LaCaON in P4/mmm, tetragonal by HSE06 → ε<sub>inf</sub> 5.51, n 2.35, n<sub>max</sub> − n<sub>min</sub> 0.210, below-bandgap Fresnel reflectance 0.162, electronic polarizability α<sub>e</sub> 9.54 Å³ per formula unit
Hf<sub>3</sub>Se<sub>2</sub> in I4/mmm, tetragonal by r²SCAN+rVV10 → D(E<sub>F</sub>) with spin-orbit interaction 0.30 per eV per atom